Calculated properties

Task: estimate the r2SCAN and HSE06 result for Ba3Ho2Cu2PtO10 in C2/m, No. 12.
Answer: ε_s 14.6

Q: What does r2SCAN give for BaO in P63/mmc, No. 194?
A: The ε_s is 19.6.
Experiment gives BaO (Fm-3m) a static permittivity of 32.8.

Q: What does r2SCAN give for Sc2(SeO3)3·3H2O in R3c?
A: The ε_s is 7.4.

Q: What does r2SCAN+rVV10 give for stannite-type Cu2MgSnS4?
A: The ε_s is 9.9.

Q: What does r2SCAN+U and HSE06 give for CaFeP2O7 in P-1, No. 2?
A: The ε_s is 9.3.

Task: estimate the r2SCAN and r2SCAN+rVV10 result for K2C4O2S2·2H2O in P21/c, No. 14.
Answer: ε_s 5.8

Task: estimate the r2SCAN result for Ba5Si2N6 in P212121, No. 19.
Answer: ε_s 20.4

Task: estimate the r2SCAN result for CaTi(PO4)2 in C2/c, No. 15.
Answer: ε_s 13.2

Q: What does r2SCAN and r2SCAN+rVV10 give for Zn2In2S5 in R3m, No. 160?
A: The ε_s is 12.3.

Q: What does r2SCAN+D3(BJ)-ATM give for GaSiO3 in P-31m, No. 162?
A: The ε_s is 7.7.

Q: What does r2SCAN give for Ca7NbSi4O17F in Pc?
A: The ε_s is 11.4.

Task: estimate the r2SCAN result for CsKRb2Mg4P4 in I4mm, No. 107.
Answer: ε_s 10.3